Calculated properties

Compound, Symmetry, Method, Result
fluorite-type strontium chloride, No. 225, r²SCAN+D3(BJ)-ATM, unit cell volume 337.5 Å³; number of atoms in the cell 12
rhombohedral Ir3Cu, No. 166, MACE-MPA-0 (machine-learned potential), "unit cell volume (hexagonal axes, 12 atoms) 167.8 Å³; volume per atom 13.99 Å³"
hexagonal La2PtCdGe2, No. 187, PET-OMAD-S (machine-learned potential), volume of the conventional unit cell (6 atoms) 140.9 Å³
monoclinic Sn2BiSb3Te8, No. 6, DFT-PBE, volume of the unit cell (14 atoms) 459.4 Å³; volume per atom 32.81 Å³
trigonal Ba3C12O2, No. 164, DFT-r2SCAN, volume of the unit cell (17 atoms) 240.4 Å³
tetragonal CaScSb, No. 139, DFT-PBEsol, unit-cell volume (12 atoms) 319.0 Å³
trigonal La3BiSe2, No. 164, SevenNet-l3i5 (machine-learned potential), cell volume V 186.2 Å³; number of atoms in the cell 6; volume per atom 31.03 Å³
tetragonal Hf2Pt2InSb, No. 122, N12, unit cell volume 497.5 Å³; number of formula units Z 4